Compound	Symmetry	Method	Band centre from the valence band top (filled shells, S 3p) [eV]
Pb2K2S3	I213, No. 199	r2SCAN+rVV10	-1.22